Calculated properties

Formula, Space group, Case, Method, Remark, Result
WTa2, "I4/mmm, #139", -, r2SCAN, -, lowest optical-branch frequency at the BZ center (negative for an imaginary mode) 144.7 cm-1; isotropically averaged linear thermal expansion coefficient (TEC) at room temperature 5.547 10⁻⁶/K; Grüneisen constant γ at room temperature 1.642; constant-pressure heat capacity (Cp) at room temperature 74.46 J/(mol K); entropy at 298.15 K 110.85 J/(mol K)
AlNiCo3Si3, "R3, #146", "double counting: fixed, bands: r2scan, kelvin: 600", r2SCAN+DMFT at 600 K with a fixed double counting, -, "DMFT magnetic-ion character of the band-edge states (lesser of the two edge values, 0 if there is no gap or a broad band defines it) 0.00 %; electronic heat capacity coefficient by DMFT 2.4 mJ/(mol K²)"
Zr4Mg3, "I4/mmm, #139", -, r2SCAN, -, distance to the convex hull 4 meV atom⁻¹; atomisation energy per atom 4.00 eV atom⁻¹; total density of states (TDOS) at E_F 0.66 per eV per atom; Sommerfeld parameter γ from the bare DOS at E_F 10.85 mJ/(mol K²); ρ 4.49 g/cm^3
SrNaB12, "Fm-3m, #225", -, r2SCAN, -, distance to the convex hull 6 meV atom⁻¹; atomisation energy per atom 5.82 eV atom⁻¹; total density of states (TDOS) at E_F 0.11 per eV per atom; Sommerfeld parameter γ from the bare DOS at E_F 3.5 mJ/(mol K²); ρ 2.76 g/cm^3
Co2RhNb, "P4/mmm, #123", -, PBEsol, -, lowest optical-branch frequency at the BZ center (negative for an imaginary mode) 159.5 cm-1; isotropically averaged linear thermal expansion coefficient (TEC) at room temperature 7.987 10⁻⁶/K; Grüneisen constant γ at room temperature 2.028; constant-pressure heat capacity (Cp) at room temperature 96.32 J/(mol K); entropy at 298.15 K 114.60 J/(mol K)
MgSrBaSe3, "Pnma, #62", -, r2SCAN+rVV10, -, heat capacity at 50 K and constant volume 63.6 J/(mol K); heat capacity at 100 K and constant volume 108.6 J/(mol K); heat capacity at 200 K and constant volume 135.6 J/(mol K); heat capacity at 298 K and constant volume 142.8 J/(mol K); heat capacity at 600 K and constant volume 148.2 J/(mol K); heat capacity at 1000 K and constant volume 148.8 J/(mol K)
Ag2BaKTe4, "I4mm, #107", -, r2SCAN+rVV10, -, distance to the convex hull 0.0 meV atom⁻¹; atomisation energy per atom 3.30 eV atom⁻¹; total density of states (TDOS) at E_F 0.24 per eV per atom; Sommerfeld parameter γ from the bare DOS at E_F 4.48 mJ/(mol K²); ρ 6.11 g/cm^3; formation energy per atom including spin-orbit coupling -0.862 eV atom⁻¹
Ni5SiAs, P4/mmm, -1% uniaxial strain along [001], PBEsol+DMFT, -, Sommerfeld coefficient γ 13.524 mJ/(mol K²)
KEuHgSe3, Cmcm, -, r2SCAN+rVV10, -, distance to the convex hull 40 meV atom⁻¹; atomisation energy per atom 3.29 eV atom⁻¹; total density of states (TDOS) at E_F 0.50 per eV per atom; Sommerfeld parameter γ from the bare DOS at E_F 7.02 mJ/(mol K²); ρ 6.03 g/cm^3; formation energy per atom including spin-orbit coupling -1.279 eV atom⁻¹
MgB2GeO6, "R-3, #148", -, PET-OMAD-S (machine-learned potential), -, lowest optical-branch frequency at the BZ center (negative for an imaginary mode) 259.1 cm-1; isotropically averaged linear thermal expansion coefficient (TEC) at room temperature 6.616 10⁻⁶/K; Grüneisen constant γ at room temperature 1.038; constant-pressure heat capacity (Cp) at room temperature 152.4 J/(mol K); entropy at 298.15 K 117.5 J/(mol K)
PdSr2H4, "Pnma, #62", -, r2SCAN, -, heat capacity at 50 K and constant volume 37.8 J/(mol K); heat capacity at 100 K and constant volume 65.1 J/(mol K); heat capacity at 200 K and constant volume 96.6 J/(mol K); heat capacity at 298 K and constant volume 116.9 J/(mol K); heat capacity at 600 K and constant volume 147.7 J/(mol K); heat capacity at 1000 K and constant volume 162.4 J/(mol K)
Mo2V2STe7, P3m1, +1% uniaxial strain along [0001], PBEsol+DMFT, -, Sommerfeld coefficient γ 46.74 mJ/(mol K²)
amorphous Hf85Lu9Si6 oxynitride with 50% N, -, -, r2SCAN+rVV10, a learned potential made the glass, phonon entropy at room temperature 2.50 k_B per atom; energy of zero-point motion 69.0 meV atom⁻¹
VNb3N5, "Cm, #8", -, PBEsol+DMFT, -, Sommerfeld coefficient γ 12.024 mJ/(mol K²)
CoSrP2O7, "P21/c, #14", -, r2SCAN+U, -, heat capacity at 50 K and constant volume 32 J/(mol K); heat capacity at 100 K and constant volume 81 J/(mol K); heat capacity at 200 K and constant volume 144 J/(mol K); heat capacity at 298 K and constant volume 183 J/(mol K); heat capacity at 600 K and constant volume 238 J/(mol K); heat capacity at 1000 K and constant volume 260 J/(mol K)
ScLaTe2, "R-3m, #166", -, r2SCAN+rVV10, -, distance to the convex hull 50 meV atom⁻¹; atomisation energy per atom 4.92 eV atom⁻¹; total density of states (TDOS) at E_F 0.67 per eV per atom; Sommerfeld parameter γ from the bare DOS at E_F 6.36 mJ/(mol K²); ρ 6.25 g/cm^3; formation energy per atom including spin-orbit coupling -1.544 eV atom⁻¹
BaLaNi2P2, P-3m1, on the lattice of BaLaNi2As2, PBEsol+DMFT, -, Sommerfeld coefficient γ 7.632 mJ/(mol K²)
LaAu2GaGe, P4/nmm, -, r2SCAN, -, distance to the convex hull 0.0 meV atom⁻¹; atomisation energy per atom 4.23 eV atom⁻¹; total density of states (TDOS) at E_F 0.34 per eV per atom; Sommerfeld parameter γ from the bare DOS at E_F 4.05 mJ/(mol K²); ρ 10.77 g/cm^3; formation energy per atom including spin-orbit coupling -0.757 eV atom⁻¹
Ti3O, "R-3c, #167", -, PBEsol+DMFT, -, Sommerfeld coefficient γ 5.496 mJ/(mol K²)
Ru5Cr3, "Cmmm, #65", cell parameters taken from Cr3Ni5, PBEsol+DMFT, -, Sommerfeld coefficient γ 22.984 mJ/(mol K²)
InPtTi, "P63/mmc, #194", -, PBEsol+DMFT, -, Sommerfeld coefficient γ 5.982 mJ/(mol K²)
Ir3Nb, "Pm-3m, #221", -, PBEsol+DMFT, -, Sommerfeld coefficient γ 3.488 mJ/(mol K²)
Pd4Lu3, "R-3, #148", -, r2SCAN, -, distance to the convex hull 0.0 meV atom⁻¹; atomisation energy per atom 5.17 eV atom⁻¹; total density of states (TDOS) at E_F 0.36 per eV per atom; Sommerfeld parameter γ from the bare DOS at E_F 5.95 mJ/(mol K²); ρ 11.69 g/cm^3
AsP, R-3m, -, r2SCAN+rVV10, -, phonon contribution to the entropy (T = 50 K) 5.8 J/(mol K); phonon contribution to the entropy (T = 100 K) 18.4 J/(mol K); phonon contribution to the entropy (T = 200 K) 41.6 J/(mol K); phonon contribution to the entropy (T = 298 K) 58.6 J/(mol K); phonon contribution to the entropy (T = 600 K) 91.6 J/(mol K); phonon contribution to the entropy (T = 1000 K) 116.6 J/(mol K)